DFT results

Task: estimate the rSCAN result for CdRhPdZn (space group F-43m).
Answer: density of states N(E) averaged over approximately E_F ± 0.2 eV 0.216 states/eV per atom and average band velocity magnitude at E_F 8.267 10⁵ m/s

Q: What does r2SCAN meta-GGA give for hexagonal Mg4RhPtSi2 (space group No. 187)?
A: The bulk modulus K is 105 GPa.

Task: estimate the r2SCAN+rVV10 result for rhombohedral La8SnBi3Te4 (space group No. 166).
Answer: centroid of the occupied Te 5s PDOS (E_F = 0) -12.06 eV, Te 5p electron count per atom (filled states) 4.4 and centroid of the occupied Te 5p PDOS (E_F = 0) -3.84 eV

Task: estimate the r2SCAN meta-GGA result for hexagonal Co2ZrSn (space group No. 194).
Answer: plasma frequency ω_p 2.47 eV, root mean square (RMS) electron velocity on the Fermi surface 2.89 ×10⁵ m/s, ρ_0 × λ 24.8 ×10⁻¹⁶ Ω m², minimum unscreened plasma frequency 1.50 eV, ω_p,max 2.84 eV and ρλ along the most favorable axis 19.5 ×10⁻¹⁶ Ω m²